Q: What does r2SCAN+rVV10 give for AlCuEu2Sn2 in P3m1?
A: The shear modulus is 34 GPa and the Young's modulus is 83 GPa.

Task: estimate the r2SCAN result for InPt3Sc2 in P-3m1.
Answer: shear modulus 35 GPa and Young's modulus 98 GPa

Task: estimate the r2SCAN result for B6GdSc2 in C2/m.
Answer: shear modulus 172 GPa and Young's modulus 390 GPa

Q: What does r2SCAN give for GePd2Sc in Pnma?
A: The shear modulus is 47.1 GPa and the Young's modulus is 127 GPa.

Q: What does r2SCAN give for C2MoTi in P63/mmc (spin polarisation off)?
A: The shear modulus is 220 GPa and the Young's modulus is 535 GPa.

Task: estimate the r2SCAN result for MgV2CN2 in P-3m1.
Answer: shear modulus 191 GPa and Young's modulus 461 GPa

Task: estimate the r2SCAN result for Mo2ReV in Immm.
Answer: shear modulus 139 GPa and Young's modulus 359 GPa

Q: What does r2SCAN give for IrTaV6 in Pm-3?
A: The shear modulus is 77 GPa and the Young's modulus is 207 GPa.